Calculated properties

Calculations on AgErTe2 [P-421m] with r2SCAN+rVV10 yield a maximum phonon frequency of 168 cm-1, a highest zone-centre LO frequency of 168 cm-1, an average phonon wavenumber of 94 cm-1, a first-moment Debye temperature of 180 K, a maximum phonon gap width Δω_max of 0 cm-1 and a vibrational energy at 0 K of 17.4 meV atom⁻¹.

Calculations on CrMoSe4 [P-6m2] with r2SCAN+rVV10 (remark: may be too low, without LO-TO splitting) yield a maximum phonon frequency of 351 cm-1.

With r2SCAN+rVV10, we obtain for AgIn3P2Se2 [P-4m2] a maximum phonon frequency of 345 cm-1, a highest zone-centre LO frequency of 335 cm-1, an average phonon wavenumber of 165 cm-1, a first-moment Debye temperature of 316 K, a maximum phonon gap width Δω_max of 88 cm-1 and a vibrational energy at 0 K of 30.7 meV atom⁻¹.

With r²SCAN, we obtain for ThCr2Si2-type Ir2Si2Sm a maximum phonon frequency of 454 cm-1, an average phonon wavenumber of 219 cm-1, a first-moment Debye temperature of 420 K, a maximum phonon gap width Δω_max of 146 cm-1, a vibrational energy at 0 K of 40.7 meV atom⁻¹ and a cv at 298 K of 0.188 J/(g K).